DFT results

Q: What does r2SCAN give for La2PdAg3Sn4 (P-4m2)?
A: The lanthanum electric field gradient (V_zz) is 3.56 ×10²¹ V/m², the lanthanum electric field gradient (EFG) asymmetry parameter is 0.30, the magnitude of the La quadrupole coupling constant is 17.7 MHz, the position of the highest-frequency peak in the lanthanum NQR spectrum is 3.76 MHz, the palladium electric field gradient (V_zz) is -1.39 ×10²¹ V/m² and the palladium electric field gradient (EFG) asymmetry parameter is 0.00.

Q: What does r2SCAN give for RaSr2OsO6(O2) (P2/m)?
A: The radium electric field gradient (V_zz) is -20.0 ×10²¹ V/m², the radium electric field gradient (EFG) asymmetry parameter is 0.76, the strontium electric field gradient (V_zz) is 2.61 ×10²¹ V/m², the strontium electric field gradient (EFG) asymmetry parameter is 0.63, the magnitude of the Sr quadrupole coupling constant is 19.2 MHz and the position of the highest-frequency peak in the strontium NQR spectrum is 3.10 MHz.

Q: What does r2SCAN give for CaBi₂ZrO₆ (R3)?
A: The calcium electric field gradient (V_zz) is 2.39 ×10²¹ V/m², the calcium electric field gradient (EFG) asymmetry parameter is 0.00, the magnitude of the Ca quadrupole coupling constant is 2.36 MHz, the position of the highest-frequency peak in the calcium NQR spectrum is 0.505 MHz, the zirconium electric field gradient (V_zz) is 7.21 ×10²¹ V/m² and the zirconium electric field gradient (EFG) asymmetry parameter is 0.00.

Q: What does r2SCAN give for Zr₆IrSn₂ (P6̄2m)?
A: The tin electric field gradient (V_zz) is 16.2 ×10²¹ V/m² and the tin electric field gradient (EFG) asymmetry parameter is 0.00.

Q: What does r2SCAN+U give for InCrTaO₆ (P4₂nm)?
A: The indium electric field gradient (V_zz) is 6.47 ×10²¹ V/m², the indium electric field gradient (EFG) asymmetry parameter is 0.81, the magnitude of the In quadrupole coupling constant is 121 MHz, the position of the highest-frequency peak in the indium NQR spectrum is 19.0 MHz, the chromium electric field gradient (V_zz) is -8.00 ×10²¹ V/m² and the chromium electric field gradient (EFG) asymmetry parameter is 0.55.

Q: What does r2SCAN give for Nb₂V₃B₆ (Cmmm)?
A: The niobium electric field gradient (V_zz) is -1.44 ×10²¹ V/m², the niobium electric field gradient (EFG) asymmetry parameter is 0.49, the magnitude of the Nb quadrupole coupling constant is 11.1 MHz and the position of the highest-frequency peak in the niobium NQR spectrum is 1.82 MHz.

Q: What does r2SCAN give for NaInF3 (C2/m)?
A: The sodium electric field gradient (V_zz) is 0.63 ×10²¹ V/m², the sodium electric field gradient (EFG) asymmetry parameter is 0.85, the magnitude of the Na quadrupole coupling constant is 1.58 MHz, the position of the highest-frequency peak in the sodium NQR spectrum is 0.880 MHz, the indium electric field gradient (V_zz) is -22.8 ×10²¹ V/m² and the indium electric field gradient (EFG) asymmetry parameter is 0.37.

Q: What does r2SCAN give for Cr₂MnRh₆ (C2/m)?
A: The chromium electric field gradient (V_zz) is -0.93 ×10²¹ V/m², the chromium electric field gradient (EFG) asymmetry parameter is 0.01, the magnitude of the Cr quadrupole coupling constant is 3.39 MHz, the position of the highest-frequency peak in the chromium NQR spectrum is 1.69 MHz, the manganese electric field gradient (V_zz) is -1.56 ×10²¹ V/m² and the manganese electric field gradient (EFG) asymmetry parameter is 0.10.

Q: What does r2SCAN give for SrAgGe₂O₆ (C2/c)?
A: The silver electric field gradient (V_zz) is 5.14 ×10²¹ V/m², the silver electric field gradient (EFG) asymmetry parameter is 0.77, the strontium electric field gradient (V_zz) is 3.23 ×10²¹ V/m², the strontium electric field gradient (EFG) asymmetry parameter is 0.19, the magnitude of the Sr quadrupole coupling constant is 23.8 MHz and the position of the highest-frequency peak in the strontium NQR spectrum is 3.95 MHz.

Q: What does r2SCAN give for Y₃IrC₄ (Immm)?
A: The carbon electric field gradient (V_zz) is 2.10 ×10²¹ V/m² and the carbon electric field gradient (EFG) asymmetry parameter is 0.86.

Task: estimate the r2SCAN+U+rVV10 result for HgInVCl₆ (C2).
Answer: indium electric field gradient (V_zz) 2.22 ×10²¹ V/m², indium electric field gradient (EFG) asymmetry parameter 0.55, magnitude of the In quadrupole coupling constant 41.4 MHz, position of the highest-frequency peak in the indium NQR spectrum 6.73 MHz, vanadium electric field gradient (V_zz) 6.80 ×10²¹ V/m² and vanadium electric field gradient (EFG) asymmetry parameter 0.85

Q: What does r2SCAN+rVV10 give for Rb₂TcI₄Br₂ (I4/mmm)?
A: The bromine electric field gradient (V_zz) is 31.0 ×10²¹ V/m², the bromine electric field gradient (EFG) asymmetry parameter is 0.00, the magnitude of the Br quadrupole coupling constant is 232 MHz and the position of the highest-frequency peak in the bromine NQR spectrum is 116 MHz.

Q: What does r2SCAN give for Gd3IO8 (Cmcm)?
A: The iodine electric field gradient (V_zz) is 2.88 ×10²¹ V/m², the iodine electric field gradient (EFG) asymmetry parameter is 0.43, the magnitude of the I quadrupole coupling constant is 47.9 MHz and the position of the highest-frequency peak in the iodine NQR spectrum is 13.9 MHz.

Q: What does r2SCAN+U give for Ag2ZnNiF6 (P-1)?
A: The silver electric field gradient (V_zz) is -3.75 ×10²¹ V/m², the silver electric field gradient (EFG) asymmetry parameter is 0.29, the zinc electric field gradient (V_zz) is 0.49 ×10²¹ V/m², the zinc electric field gradient (EFG) asymmetry parameter is 0.40, the magnitude of the Zn quadrupole coupling constant is 1.43 MHz and the position of the highest-frequency peak in the zinc NQR spectrum is 0.418 MHz.

Q: What does r2SCAN+U give for NaTlPuF₆ (P3̄1c)?
A: The fluorine electric field gradient (V_zz) is 3.73 ×10²¹ V/m² and the fluorine electric field gradient (EFG) asymmetry parameter is 0.22.

Q: What does r2SCAN give for Sc₂FeGa₃ (P6₃/mmc)?
A: The gallium electric field gradient (V_zz) is -7.69 ×10²¹ V/m², the gallium electric field gradient (EFG) asymmetry parameter is 0.34, the magnitude of the Ga quadrupole coupling constant is 31.8 MHz and the position of the highest-frequency peak in the gallium NQR spectrum is 16.2 MHz.